[r2SCAN+D4] (SO2)(SOF2) (P1, #1): cell volume V (Z = 1) = 122.3 Å³
[HSE06] Mg2HfSn3I14 (P1, #1): volume of the conventional unit cell = 903.2 Å³, number of formula units Z = 1
[r2SCAN+rVV10] MgHg3Se4 (P-43m, #215): unit cell volume = 225.8 Å³, number of formula units Z = 1, volume per atom = 28.22 Å³
[PET-OMat-S+D3(BJ) (machine-learned potential)] Mo2Se3Te (P-3m1): cell volume V (12 atoms) = 250.3 Å³